Calculated properties

Task: estimate the LDA result for E-phase TiNiSi.
Answer: unit cell volume 148.8 Å³, number of formula units Z 4 and volume per atom 12.40 Å³

Task: estimate the PBEsol result for CaBeSi (space group F-43m).
Answer: cell volume 239.0 Å³ and number of atoms in the cell 12

Q: What does MACE-MPA-0 (machine-learned potential) give for NaMg14V (space group P-6m2)?
A: The unit cell volume is 364.9 Å³ and the number of atoms in the cell is 16.

Task: estimate the r2SCAN result for Cu5Ga (space group C2/m).
Answer: volume of the conventional unit cell (12 atoms) 142.8 Å³

Q: What does PBEsol give for TiSn3S4TeSe3 (space group Cm)?
A: The cell volume V is 590.0 Å³ and the number of atoms in the cell is 24.

Q: What does PET-OMAD-S (machine-learned potential) give for PdSi (palladium monosilicide) (space group Pmmn)?
A: The cell volume V is 55.91 Å³ and the number of atoms in the cell is 4.

Q: What does PET-OMAD-S (machine-learned potential) give for HgZn4S4Se (space group Imm2)?
A: The unit cell volume is 418.8 Å³ and the number of formula units Z is 2.

Q: What does HSE06 give for Na3HfF7 (space group Cm)?
A: The unit-cell volume (22 atoms) is 308.4 Å³.

Task: estimate the PBEsol result for TaNbRe2 (space group C2/m).
Answer: volume of the conventional unit cell 126.9 Å³ and number of formula units Z 2

Task: estimate the HSE06+D3 result for Ba3PbBr4F4 (space group P4mm).
Answer: unit cell volume (12 atoms) 284.6 Å³ and volume per atom 23.72 Å³

Task: estimate the PBE+D3 result for diamond-cubic germanium (space group Fd-3m).
Answer: unit cell volume 185.2 Å³ and number of atoms in the cell 8

Q: What does HSE06+D3 give for LaFCl2 (space group R3m)?
A: The volume of the unit cell (hexagonal axes, Z = 3) is 293.9 Å³.

Task: estimate the r2SCAN+rVV10 result for PbNb2O6 (space group C2/c).
Answer: conventional cell volume 468.0 Å³ and number of atoms in the cell 36

Q: What does r2SCAN give for ThCo2Ga3 (space group P6/mmm)?
A: The conventional cell volume is 287.6 Å³ and the number of atoms in the cell is 18.

Q: What does r2SCAN give for Cs2Pd(IO3)6 (space group R-3)?
A: The cell volume (hexagonal axes, 81 atoms) is 1383 Å³.

Q: What does r2SCAN give for Ti3C2Bi (space group P63/mmc)?
A: The unit cell volume (12 atoms) is 167.2 Å³.

Task: estimate the rVV10 result for AgNCO (space group P21/m).
Answer: cell volume V (Z = 2) 120.4 Å³ and volume per atom 15.05 Å³

Q: What does PBE give for TaNbAs2O10 (space group Pm)?
A: The unit cell volume is 195.6 Å³ and the number of formula units Z is 1.

Q: What does r2SCAN+rVV10 give for PbHgSiTe4 (space group I-4)?
A: The unit cell volume (Z = 2) is 453.0 Å³.

Task: estimate the r2SCAN+rVV10 result for Rb3Ca2NpS6 (space group C2/m).
Answer: conventional cell volume 657.1 Å³ and number of formula units Z 2

Q: What does PBEsol give for Ba2Zn4Si3GeO14 (space group Pm)?
A: The conventional cell volume is 342.6 Å³ and the number of formula units Z is 1.

Q: What does r2SCAN give for ordered Cs0.5Rb0.5CaSb (space group P4mm)?
A: The unit cell volume (6 atoms) is 256.0 Å³.

Task: estimate the r2SCAN result for Ni6CdSnN2 (space group Fm-3m).
Answer: volume of the conventional unit cell 450.8 Å³ and number of atoms in the cell 40

Q: What does PET-OMat-S (machine-learned potential) give for TiNiPd2 (space group F222)?
A: The volume of the unit cell is 225.4 Å³ and the number of atoms in the cell is 16.